Computed values

| Crystal | Space group | Case | Theory | Result |
|---|---|---|---|---|
| tetragonal Sr2Mg4Zn3Al | P-4m2 | - | r2SCAN | mean Bader basin volume (Sr) 21.8 Å³; mean Bader basin volume (Mg) 10.7 Å³; mean Bader basin volume (Zn) 40.6 Å³; mean Bader basin volume (Al) 37.4 Å³ |
| (0001)-oriented trigonal ScSiTe3 surface | P-31m | 3 Te termination above Si, from the bulk band edges | HSE06 | surface electron affinity 4.60 eV |